With TASK, we obtain for Ba2HfNbO6 (#225) a density of states within about 0.2 eV of the Fermi level of 0.246 states/eV per atom. Calculations on ScIn2Al (P4/mmm) (on the lattice of YIn2Al) with DFT (r2SCAN) yield a density of states within about 0.2 eV of the Fermi level of 0.477 states/eV per atom, a Drude plasma energy (mean over directions) of 5.968 eV, a Drude plasma energy (in the basal plane) of 6.115 eV, a Drude plasma energy (along c) of 5.662 eV, a resistivity times mean free path, ρλ (mean over directions) of 11.59 10⁻¹⁶ Ω m² and a resistivity times mean free path, ρλ (in the basal plane) of 10.93 10⁻¹⁶ Ω m². With optB88-vdW, we obtain for Mo5Pt3 (#65) (on the lattice of Nb5Pt3) a density of states within about 0.2 eV of the Fermi level of 1.096 states/eV per atom. Calculations on Hf3Se4Te2 (C2/m) with DFT (LDA) yield a density of states within about 0.2 eV of the Fermi level of 0.112 states/eV per atom. With vdW-DF3-opt1, we obtain for Ta3W2Zr (#123) a density of states within about 0.2 eV of the Fermi level of 0.973 states/eV per atom. Calculations on Ca2CrO4 (I4/mmm) with r2SCAN+SOC yield a density of states within about 0.2 eV of the Fermi level of 0.353 states/eV per atom, a largest spin moment on one atom of 1.942 μB and a largest orbital moment on one atom, in size of 0.030 μB. With DFT (LDA), we obtain for MoPt2 (#71) (-1% uniaxial strain along [100]) a density of states within about 0.2 eV of the Fermi level of 0.631 states/eV per atom and a mean Fermi velocity of 5.194 10⁵ m/s. Calculations on Fe2MnTi3 (#123) with DFT (LDA) yield a density of states within about 0.2 eV of the Fermi level of 0.759 states/eV per atom and a largest spin moment on one atom of 0.069 μB. With DFT (r2SCAN), we obtain for Sc2ZnAl (P4/mmm) a density of states within about 0.2 eV of the Fermi level of 0.586 states/eV per atom, a mean Fermi velocity of 3.640 10⁵ m/s, a shear modulus (Hill average) of 50.50 GPa, a Young's modulus (Hill average) of 125.8 GPa, a Poisson's ratio (Hill average) of 0.245 and a longitudinal speed of sound in a polycrystal of 6.105 km/s. With r2SCAN+rVV10, we obtain for the (10-10) surface plane of Ni5Pd (#164) (11.0 Å film) a density of states within about 0.2 eV of the Fermi level of 1.005 states/eV per atom, a spin polarisation near the Fermi level of -70.50 % and a largest spin moment on one atom of 1.009 μB. Calculations on AlCV2 (#166) with DFT (r2SCAN) yield a density of states within about 0.2 eV of the Fermi level of 0.859 states/eV per atom, a mean Fermi velocity of 2.480 10⁵ m/s, a Drude plasma energy (mean over directions) of 3.950 eV, a Drude plasma energy (in the basal plane) of 3.987 eV, a Drude plasma energy (along c) of 3.876 eV and a resistivity times mean free path, ρλ (mean over directions) of 9.553 10⁻¹⁶ Ω m². With optB86b-vdW, we obtain for Co5Mo (#65) a density of states within about 0.2 eV of the Fermi level of 1.291 states/eV per atom, a spin polarisation near the Fermi level of -30.70 % and a largest spin moment on one atom of 1.282 μB.